{"formula": "VOF", "sg": "P21/c, No. 14", "xc": "r²SCAN+U shifted to the HSE06 gap", "refractive index at 589 nm (nearly perpendicular to the bc plane)": 1.93, "refractive index at 589 nm (along b)": 2.05, "refractive index at 589 nm (at 4° from c)": 2.06}
{"formula": "bcc tungsten(110)/orthorhombic yttrium orthoaluminate (001) interface", "xc": "r²SCAN+rVV10", "shortest distance across [Å]": 2.04, "interface dipole [eV]": 1.80}
{"formula": "BaLuHO2", "sg": "P3221, No. 154", "xc": "r²SCAN shifted to the HSE06 gap", "refractive index at 589 nm (across c)": 2.00, "refractive index at 589 nm (along c)": 2.06}
{"formula": "In3Ga3STe5", "sg": "Cm, No. 8", "case": "two-dimensional crystal, layer number N = 1", "xc": "r²SCAN+D4", "remark": "doubtful", "surface ionization energy [eV]": 5.4}
{"formula": "Cd3ZnTe4", "sg": "I-42m", "case": "Te on Zn's site", "xc": "r²SCAN+rVV10 with HSE06 band edges", "remark": "further charges may be stable", "transition level above valence band (+2/+1) [eV]": 0.13, "transition level below conduction band (+2/+1) [eV]": 1.58, "transition level above valence band (+1/0) [eV]": 0.49, "transition level below conduction band (+1/0) [eV]": 1.22, "transition level above valence band (0/-2) [eV]": 1.28, "transition level below conduction band (0/-2) [eV]": 0.43}
{"formula": "Zn2GaTaN4", "sg": "Pmn21, No. 31", "xc": "DFT-r2SCAN", "formation energy [eV per atom]": -0.7}
{"formula": "Cs2ZnVS4", "sg": "Fddd, No. 70", "xc": "r²SCAN+rVV10 shifted to the HSE06 gap", "refractive index at 589 nm (along a)": 2.33, "refractive index at 589 nm (along b)": 2.11, "refractive index at 589 nm (along c)": 2.13}
{"formula": "Ca2AuIn7", "sg": "P-4m2", "xc": "DFT-r2SCAN", "interband ε2 (3 eV)": 13, "interband ε2 (5 eV)": 3.8}